{"compound": "AgGeSiP3", "space_group": "#8", "method": "PET-MAD-S 1.6 (machine-learned potential)", "formation energy [eV/atom]": -0.08}
{"compound": "ScTe4", "space_group": "#124", "method": "MACE-MPA-0 (machine-learned potential)", "formation energy [eV/atom]": -0.66}
{"compound": "CH5B9Br5Cs", "space_group": "P4/nmm", "method": "r2SCAN+rVV10", "formation energy [eV/atom]": -0.45}
{"compound": "La2CoInGa", "space_group": "P4/mmm", "method": "DFT (r2SCAN)", "formation energy [eV/atom]": -0.41}